Computed values

Fr<sub>2</sub>NaNpCl<sub>6</sub> (francium sodium neptunium chloride) (Fm-3m) / r2SCAN+rVV10 / effective density of valence states at 300 K 1.6e+21 per cm³ / distance to the next valence band of its spin 0.00 eV / distance to the valence top of the other spin 2.89 eV
Sr<sub>2</sub>NiF<sub>6</sub> (strontium nickel fluoride) (P4<sub>2</sub>/mnm) / r2SCAN+U / effective density of valence states at 300 K 1.8e+21 per cm³ / distance to the next valence band of its spin 0.00 eV / distance to the valence top of the other spin 0.26 eV
InTiVI<sub>6</sub> (indium titanium vanadium iodide) (C2) / r2SCAN+U+rVV10 / effective density of valence states at 300 K 7.4e+18 per cm³ / distance to the next valence band of its spin 0.30 eV / distance to the valence top of the other spin 0.01 eV
Y<sub>2</sub>NpO<sub>6</sub> (yttrium neptunium oxide) (Immm) / r2SCAN / effective density of valence states at 300 K 6.2e+20 per cm³ / distance to the next valence band of its spin 0.92 eV / distance to the valence top of the other spin 0.94 eV
Li<sub>2</sub>CdUCl<sub>8</sub> (lithium cadmium uranium chloride) (P2/m) / r2SCAN+U / effective density of valence states at 300 K 6.6e+20 per cm³ / distance to the next valence band of its spin 0.01 eV / distance to the valence top of the other spin 0.87 eV
Sr<sub>3</sub>ZnCoO<sub>6</sub> (strontium zinc cobalt oxide) (P-1) / r2SCAN+U / effective density of valence states at 300 K 2.7e+20 per cm³ / distance to the next valence band of its spin 0.00 eV / distance to the valence top of the other spin 0.02 eV
Na<sub>2</sub>Sc<sub>2</sub>VO<sub>6</sub> (sodium scandium vanadium oxide) (C2/m) / r2SCAN+U / effective density of valence states at 300 K 7e+20 per cm³ / distance to the next valence band of its spin 1.40 eV / distance to the valence top of the other spin 1.42 eV
TlCdMoF<sub>6</sub> (thallium cadmium molybdenum fluoride) (P-31c) / r2SCAN+U / effective density of valence states at 300 K 1.4e+20 per cm³ / distance to the next valence band of its spin 0.03 eV / distance to the valence top of the other spin 1.43 eV
CsAgMoCl<sub>6</sub> (cesium silver molybdenum chloride) (P312) / r2SCAN+U+rVV10 / effective density of valence states at 300 K 2.8e+20 per cm³ / distance to the next valence band of its spin 0.00 eV / distance to the valence top of the other spin 0.19 eV
Ba<sub>2</sub>Cu<sub>2</sub>NiF<sub>12</sub> (barium copper nickel fluoride) (P-1) / r2SCAN+U / effective density of valence states at 300 K 1.5e+20 per cm³ / distance to the next valence band of its spin 0.62 eV / distance to the valence top of the other spin 0.27 eV
Li<sub>2</sub>CdMoF<sub>8</sub> (lithium cadmium molybdenum fluoride) (C2/m) / r2SCAN+U / effective density of valence states at 300 K 4.9e+20 per cm³ / distance to the next valence band of its spin 0.45 eV / distance to the valence top of the other spin 1.56 eV
Al<sub>2</sub>CrCl<sub>8</sub> (aluminum chromium chloride) (Pca2<sub>1</sub>) / r2SCAN+U+rVV10 / effective density of valence states at 300 K 3.7e+20 per cm³ / distance to the next valence band of its spin 0.00 eV / distance to the valence top of the other spin 1.84 eV
MgOsF6 (R-3) / r2SCAN / effective density of valence states at 300 K 5e+20 per cm³ / distance to the valence top of the other spin 0.63 eV
Na<sub>2</sub>SrNpO<sub>4</sub> (sodium strontium neptunium oxide) (P2/m) / r2SCAN / effective density of valence states at 300 K 4e+20 per cm³ / distance to the next valence band of its spin 0.09 eV / distance to the valence top of the other spin 2.27 eV
sillenite FeBi<sub>25</sub>O<sub>40</sub> (P23) / r2SCAN+U / effective density of valence states at 300 K 3.3e+20 per cm³ / distance to the next valence band of its spin 0.00 eV / distance to the valence top of the other spin 0.07 eV
MgMn<sub>3</sub>CrO<sub>8</sub> (magnesium manganese chromium oxide) (C2/m) / r2SCAN+U / effective density of valence states at 300 K 6e+19 per cm³ / distance to the next valence band of its spin 1.66 eV / distance to the valence top of the other spin 1.37 eV
MnTiO4 (I-4m2) / r2SCAN+U / effective density of valence states at 300 K 1.1e+20 per cm³ / distance to the next valence band of its spin 0.30 eV / distance to the valence top of the other spin 0.12 eV